Calculated properties

PBEsol predicts that Ba3P2 in P-3m1 has a volume per atom of 34 Å³/atom.

PBEsol predicts that rhombohedral Fe<sub>4</sub>Ni<sub>3</sub>Co in No. 160 has a volume per atom of 11 Å³/atom.